DFT results

crystal  symmetry  functional  remark  ΔH_mix relative to MnCr2B4 (Immm) and MnW2B4 (Immm) [meV/atom]
Mn2Cr3WB8  No. 5  r2SCAN meta-GGA  doubtful: it includes the strain energy of another functional's geometry  2.811